Simulation summary

Ce3Ga3Ge2O10S3 in No. 190 by revPBE → unit cell volume 694.3 Å³, number of formula units Z 2
RbKAlF5 in No. 47 by PET-MAD-S 1.6 (machine-learned potential) → unit cell volume (8 atoms) 135.1 Å³